First-principles data

rhombohedral In2ScBN4 (space group R3m) by DFT-HSE06 => theoretical density 5.506 g/cm^3, average nearest-neighbor distance 1.908 angstrom, lattice parameter a 3.320 angstrom, unit cell dimension c 32.37 angstrom, mean Sc-site bond distance (CN = 4) 2.063 angstrom
orthorhombic YTi4N6 (space group Cmcm) by DFT-r2SCAN => theoretical density 5.24 g/cm^3, formation energy ΔEcp relative to the most competing phases -27 meV per atom, cohesive energy of the solid 6.52 eV atom⁻¹, DOS(EF) 0.16 per eV per atom
melt-quenched amorphous (In2O3)0.333(ZnO)0.667 by r2SCAN+rVV10 (remark: a learned potential made the glass) => density (d) 6.392 g/cm^3, tensile modulus 101.984 GPa, average cation coordination 4.833, mean bond distance 2.084 angstrom, E_form -1.676 eV atom⁻¹
double perovskite strontium copper tellurate by r2SCAN+U => theoretical density 6.11 g/cm^3, formation energy ΔEcp relative to the most competing phases -12 meV per atom
L-antimony(III) oxyfluoride by DFT-r2SCAN => theoretical density 5.13 g/cm^3, formation energy ΔEcp relative to the most competing phases -8 meV per atom, cohesive energy of the solid 3.97 eV atom⁻¹
tetragonal Ba5MgGa2 (space group I4/mcm) by DFT-r2SCAN => theoretical density 3.97 g/cm^3
monoclinic Cu2Ti3O8 (space group C2/m) by r2SCAN+U => theoretical density 4.65 g/cm^3, formation energy ΔEcp relative to the most competing phases 85 meV per atom
monoclinic Ni2PdSnO5 (space group P21) by r2SCAN+U+rVV10 => theoretical density 6.85 g/cm^3
melt-quenched amorphous 38.3CaO-18.5Al2O3-36.8SiO2-6.5MgO (mol%) by r2SCAN+rVV10 (remark: a learned potential made the glass) => mass per unit volume 2.84 g/cm^3
monoclinic NaVO(AsO4) (space group P21/c) by r2SCAN+U => theoretical density 4.03 g/cm^3, formation energy ΔEcp relative to the most competing phases -58 meV per atom
rhombohedral MgHgS2 (space group R-3m) by DFT-r2SCAN (remark: elastically unstable) => theoretical density 4.97 g/cm^3
orthorhombic KSrTaTcO6 (space group Cmmm) by DFT-r2SCAN => theoretical density 6.62 g/cm^3, formation energy ΔEcp relative to the most competing phases -13 meV per atom, cohesive energy of the solid 6.08 eV atom⁻¹
ScSbO3 (space group R-3) by DFT-r2SCAN => theoretical density 4.18 g/cm^3, formation energy ΔEcp relative to the most competing phases 32 meV per atom, cohesive energy of the solid 5.62 eV atom⁻¹
tetragonal MnPt3Ni12 (space group P4/mmm) by DFT-r2SCAN => theoretical density 11.89 g/cm^3, average nearest-neighbor distance 2.537 angstrom, lattice parameter a 3.608 angstrom, unit cell dimension c 14.42 angstrom, mean Pt-site bond distance (CN = 12) 2.558 angstrom
rhombohedral NaBiTeSe (space group R3m) by r2SCAN+rVV10 => theoretical density 6.22 g/cm^3, formation energy ΔEcp relative to the most competing phases 6 meV per atom, cohesive energy of the solid 2.97 eV atom⁻¹
triclinic Be4Ga5Al3O16 (space group P-1) by DFT-r2SCAN => theoretical density 4.93 g/cm^3, formation energy ΔEcp relative to the most competing phases -5 meV per atom, cohesive energy of the solid 5.74 eV atom⁻¹